First-principles data

monoclinic InBiGeO5 [C2/c] by r2SCAN meta-GGA → m_e* (4° from [101]) 0.57 m₀, m_e* (8° from [10−1]) 1.8 m₀, effective mass of electrons along the crystallographic b axis 2.8 m₀
monoclinic TiGa2BaO6 [C2/c] by r2SCAN meta-GGA → conduction-band effective mass at 3° from the c axis 0.49 m₀, m_e* (3° from a*) 0.85 m₀, effective mass of electrons along the crystallographic b axis 0.87 m₀